Crystal & Space group & Method & Result \\
\hline
Ti5RhSb3 & P63/mcm & r2SCAN meta-GGA & volume of the conventional unit cell (Z = 2) 322.4 Å³ \\
Y2Co3 & Cmce & r²SCAN+rVV10 & cell volume V (Z = 4) 357.0 Å³ \\